crystal	symmetry	case	theory	result
Ga3NAs2	Imm2	-	PET-OMAD-S (machine-learned potential)	cell volume per atom 18.2 A^3/atom
Ba4Sn3O10(100) surface	I4/mmm	outermost layer Ba4Sn3O10, subsurface Ba4Sn3O10	r2SCAN	surface energy γ 1.11 J/m^2